When Mn (No. 229) is calculated with PBE, the cell volume V (2 atoms) is 22.02 Å³. We ran r²SCAN on FeY<sub>3</sub>O<sub>6</sub> (No. 38) and found that its cell volume V (20 atoms) is 258.8 Å³. When ordered LaAuZn<sub>2</sub>In<sub>0.5</sub>Ga<sub>0.5</sub> (No. 21) is calculated with SG4, the cell volume V (20 atoms) is 402.9 Å³ and the volume per atom is 20.15 Å³. When Sc<sub>4</sub>SnS<sub>7</sub> (No. 164) is calculated with rVV10, the cell volume V (12 atoms) is 267.3 Å³. We ran r²SCAN on TcSn<sub>2</sub>O<sub>6</sub> (No. 136) and found that its cell volume V is 212.6 Å³, its number of formula units Z is 2 and its volume per atom is 11.81 Å³. When MgSi<sub>3</sub> (No. 187) is calculated with PBE, the cell volume V (4 atoms) is 65.89 Å³ and the volume per atom is 16.47 Å³. We ran LDA on MoSSe (No. 186) and found that its cell volume V is 108.1 Å³ and its number of atoms in the cell is 6. We ran r²SCAN on cubic BaF2 (Fm-3m) and found that its cell volume V (Z = 4) is 237.7 Å³ and its volume per atom is 19.81 Å³. When Fe4Al2C (I41/amd) is calculated with r²SCAN, the cell volume V is 317.0 Å³, the number of formula units Z is 4 and the volume per atom is 11.32 Å³. When C<sub>15</sub>H<sub>11</sub>FN<sub>2</sub>O<sub>3</sub>S (No. 2) is calculated with r²SCAN+rVV10, the cell volume V (Z = 2) is 660.0 Å³. We ran rVV10 on SnPdSe<sub>4</sub> (No. 12) and found that its cell volume V is 291.9 Å³ and its number of atoms in the cell is 12. We ran HSE06 on AlMg<sub>2</sub>AgSe<sub>4</sub> (No. 121) and found that its cell volume V (16 atoms) is 409.8 Å³. We ran HSE06 on B<sub>2</sub>AsN (No. 160) and found that its cell volume V (hexagonal axes) is 231.0 Å³ and its number of atoms in the cell is 24. When ordered Hf<sub>0.75</sub>Zr<sub>0.25</sub>S<sub>2</sub> (No. 10) is calculated with PBEsol (remark: doubtful: two programs disagree under PBEsol), the cell volume V is 266.8 Å³, the number of atoms in the cell is 12 and the volume per atom is 22.23 Å³. We ran PET-MAD-S 1.6 (machine-learned potential) on ordered Na<sub>0.5</sub>Li<sub>0.5</sub>ZnI<sub>3</sub> (No. 8) and found that its cell volume V (20 atoms) is 696.5 Å³. When Al<sub>4</sub>Ir (No. 166) is calculated with PBEsol, the cell volume V (hexagonal axes, 15 atoms) is 229.8 Å³.